r2SCAN+rVV10 gives CsNiCl3-type cesium cadmium bromide a volume of the conventional unit cell (Z = 2) of 336.2 Å³ and a volume per atom of 33.62 Å³.
MACE-MPA-0 (machine-learned potential) predicts that Nb2Ni (I4/mcm) has a volume of the conventional unit cell of 192.0 Å³, a number of atoms in the cell of 12 and a volume per atom of 16.00 Å³.
r2SCAN+rVV10 predicts that BaPd2Bi2 (P21/m) has a volume of the conventional unit cell of 260.9 Å³, a number of atoms in the cell of 10 and a volume per atom of 26.09 Å³.
r2SCAN gives ScGaO3 (R-3) a volume of the conventional unit cell (hexagonal axes, Z = 6) of 319.2 Å³.
PBEsol gives Nb2C (diniobium carbide) (Pnma) a volume of the conventional unit cell (12 atoms) of 165.4 Å³.
optPBE-vdW gives LaAlSi2 (P-3m1) a volume of the conventional unit cell of 176.2 Å³ and a number of atoms in the cell of 8.
PBE gives MnSn2 (manganese distannide) (Fddd) (remark: not the ground state) a volume of the conventional unit cell of 961.8 Å³, a number of atoms in the cell of 48 and a volume per atom of 20.04 Å³.
PBEsol predicts that HfZnAl (Imma) has a volume of the conventional unit cell (Z = 4) of 195.2 Å³.